Calculated properties

compound	theory	remark	result
non-crystalline AlSiON (28.3 at.% Al, 11.6 at.% Si, 49.3 at.% O and 10.8 at.% N)	r2SCAN with HSE06's shift	a learned potential made the glass	calculated Tauc band gap 5.497 eV; n(633 nm) 1.709
non-crystalline aluminum scandium hafnium oxide (Sc/(Al+Sc+Hf) = 0.29, Hf/(Al+Sc+Hf) = 0.28)	r2SCAN with HSE06's shift	a learned potential made the glass	calculated Tauc band gap 5.708 eV; n(633 nm) 1.942
amorphous Sb29Ge21In10Se40	r2SCAN with HSE06's shift	a learned potential made the glass; this method failed a lab check: Tauc gap, between like materials	calculated Tauc band gap 0.452 eV
non-crystalline niobium hafnium lanthanum yttrium oxide (Hf/(Nb+Hf+La+Y) = 0.3, La/(Nb+Hf+La+Y) = 0.26, Y/(Nb+Hf+La+Y) = 0.13)	r2SCAN with HSE06's shift	a learned potential made the glass	calculated Tauc band gap 4.712 eV; n(633 nm) 2.094
non-crystalline silicon magnesium strontium oxide (Si₀.₈₃Mg₀.₁Sr₀.₀₇O₁.₈₃)	r2SCAN with HSE06's shift	a learned potential made the glass	calculated Tauc band gap 6.837 eV; n(633 nm) 1.507
non-crystalline tantalum zirconium hafnium oxide (Zr/(Ta+Zr+Hf) = 0.17, Hf/(Ta+Zr+Hf) = 0.12)	r2SCAN with HSE06's shift	a learned potential made the glass	calculated Tauc band gap 4.749 eV; n(633 nm) 2.132
non-crystalline silicon zirconium boron oxide (Zr/(Si+Zr+B) = 0.21, B/(Si+Zr+B) = 0.05)	r2SCAN with HSE06's shift	a learned potential made the glass	calculated Tauc band gap 6.097 eV; n(633 nm) 1.612
non-crystalline AlBaHfSiON (26.1 at.% Al, 6.2 at.% Ba, 6.2 at.% Hf, 5.7 at.% Si, 29 at.% O and 26.8 at.% N)	r2SCAN with HSE06's shift	a learned potential made the glass	calculated Tauc band gap 3.982 eV; n(633 nm) 1.964